At the PBE+D3(BJ) level, a sheet of Janus SnSSe (P3m1) (2 layers) shows an energy of cleavage of 0.4 J/m^2. According to PET-OMat-S+D3(BJ) (machine-learned potential), an atomically thin sheet of In3Se2S (Cm, #8) (layer count 2) has an energy of cleavage of 0.3 J/m^2. At the PBE+D3(BJ) level, a sheet of YCl3 (C2/m) (2 layers) shows an energy of cleavage of 0.2 J/m^2. At the PET-OMAD-S+D3(BJ) (machine-learned potential) level, an atomically thin sheet of HfSSe (C2/m, #12) (layer count 3) shows an energy of cleavage of 0.7 J/m^2. According to PBE+D3(BJ), a sheet of WMo2S6 (Cm) (1 layer) has an energy of cleavage of 0.5 J/m^2. At the LDA level, a sheet of 1T-TiSe2 (P-3m1) (2 layers) shows an energy of cleavage of 0.3 J/m^2. At the PBE+D3(BJ) level, a sheet of SbGaSe2Te (Cm) (1 layer) shows an energy of cleavage of 0.3 J/m^2. According to r2SCAN+D3(BJ), an atomically thin sheet of tantalum iridium telluride (Pmn21, #31) (layer count 2) has an energy of cleavage of 0.4 J/m^2. According to rVV10, an atomically thin sheet of Nb2S5 (Pmmn, #59) (layer count 2) has an energy of cleavage of 0.3 J/m^2. At the PET-OMat-S+D3(BJ) (machine-learned potential) level, an atomically thin sheet of lead tetrafluoride (I4/mmm, #139) (layer count 3) shows an energy of cleavage of 0.4 J/m^2. According to PBE+D4, an atomically thin sheet of AlGaCl6 (C2, #5) (1-layer) has an energy of cleavage of 0.2 J/m^2. At the PBE+D3(BJ) level, a sheet of HfSTe (P3m1) (1 layer) shows an energy of cleavage of 0.4 J/m^2.